Simulation summary

Crystal & Symmetry & Functional & Colour CIELAB (L*) & Colour CIELAB (a*) & Colour CIELAB (b*) & Colour CIELAB (C*) \\
\hline
RhTe2 & C2/m & r2SCAN & 78 & 0.00 & -2 & 2 \\
Sc$_2$CuAl & P4/mmm & r2SCAN & 78 & 1 & 3 & 3 \\